Task: estimate the r²SCAN result for Dy2Zn17 in R-3m.
Answer: spectral width of the indefinite-permittivity range 0.00 eV and mean imaginary part of the interband dielectric function from 800 to 2500 nm 48